DFT results

| Crystal | Symmetry | Functional | Result |
|---|---|---|---|
| Sc₆Al₂O | Fm-3m | r2SCAN+rVV10 | conventional cell volume 683.0 Å³; number of formula units Z 4 |
| Fr2Ag3I2Br3 | C2/m | r2SCAN+SOC | unit cell volume (20 atoms) 743.9 Å³; volume per atom 37.20 Å³ |
| cubic Laves phase LuAl₂ | - | DFT (LDA) | unit-cell volume (Z = 8) 437.3 Å³ |
| CaCd₂P₂ | P-3m1 | r2SCAN+rVV10 | conventional cell volume 110.3 Å³; number of atoms in the cell 5 |
| Pd2ZnBi | P4/mmm | DFT (r2SCAN) | unit-cell volume (4 atoms) 70.48 Å³ |
| metacinnabar (HgS) | - | DFT (LDA) | volume of the conventional unit cell (Z = 4) 201.0 Å³ |
| Mg2FeRh3 | P4/mmm | DFT (r2SCAN) | unit cell volume (Z = 1) 85.56 Å³; volume per atom 14.26 Å³ |
| BaSrCa₂Sn₂ | Pmn2₁ | DFT-PBEsol | unit cell volume 422.5 Å³; number of formula units Z 2 |
| hcp Tb | P63/mmc | SevenNet-0 (machine-learned potential) | cell volume 64.21 Å³; number of atoms in the cell 2; volume per atom 32.11 Å³ |
| SrCuLaSe₃ | P2₁/m | DFT-PBEsol | cell volume (Z = 2) 317.9 Å³; volume per atom 26.49 Å³ |
| KH2I | P21/m | rev-vdW-DF2 | unit cell volume 245.1 Å³; number of formula units Z 2; volume per atom 30.64 Å³ |
| Au₃Al | P4/mmm | PET-MAD-S 1.6 (machine-learned potential) | volume of the conventional unit cell 67.65 Å³; number of formula units Z 1 |
| Ti3Tc2Zn | P4/mmm | DFT (r2SCAN) | unit cell volume (Z = 1) 90.48 Å³; volume per atom 15.08 Å³ |
| RbLiCdO₂ | C2/m | DFT (r2SCAN) | cell volume V (Z = 4) 313.8 Å³ |
| SbO₂(OH) | Fdd2 | DFT (r2SCAN) | unit cell volume 1121 Å³; number of atoms in the cell 80; volume per atom 14.01 Å³ |
| Cu₂GeTe₃ | Cm | SevenNet-0 (machine-learned potential) | unit cell volume 330.5 Å³; number of formula units Z 2; volume per atom 27.54 Å³ |